{"formula": "Zr0.238Ti0.762Te2", "sg": "P-3m1", "case": "random alloy", "xc": "r²SCAN+rVV10", "formation energy [eV/atom]": -0.9}
{"formula": "Mn2 S6 Te1", "sg": "C2/m, #12", "xc": "r²SCAN+rVV10", "formation energy [eV/atom]": -0.5}
{"formula": "Pd1 Sb1 Sr1", "sg": "P6̄m2, #187", "xc": "DFT-LDA", "formation energy [eV/atom]": -0.9}
{"formula": "Al1 Nb1 Ta1 W1", "sg": "P4mm, #99", "case": "superlattice period 3 + 3", "xc": "GGA-PBEsol", "formation energy [eV/atom]": -0.1}
{"formula": "C₁₀H₁₃BrO₂", "sg": "P2₁, #4", "xc": "r²SCAN+rVV10", "formation energy [eV/atom]": -0.2}
{"formula": "Li2 S1 Se1 Te2 Tl2", "sg": "C2, #5", "xc": "GGA-PBEsol", "formation energy [eV/atom]": -0.5}
{"formula": "Mn1 Rh2 Sc1", "sg": "Fm3̄m, #225", "xc": "r²SCAN", "formation energy [eV/atom]": -0.8}
{"formula": "Ni1 Sn1 Zr2", "sg": "P2₁/m, #11", "xc": "r²SCAN+rVV10", "formation energy [eV/atom]": -0.5}
{"formula": "Al3 C3 Cr2 Nb4", "sg": "C2/c, #15", "xc": "r²SCAN", "formation energy [eV/atom]": -0.4}
{"formula": "HfTi3C2Sb2", "sg": "P3m1", "xc": "r²SCAN", "formation energy [eV/atom]": -0.8}
{"formula": "Mn1 Ni2 V1", "sg": "I4/mmm, #139", "xc": "r²SCAN", "formation energy [eV/atom]": -0.2}
{"formula": "Ir2 Pt3 Rh1 Ti2", "sg": "Fmmm, #69", "xc": "GGA-PBEsol", "formation energy [eV/atom]": -0.8}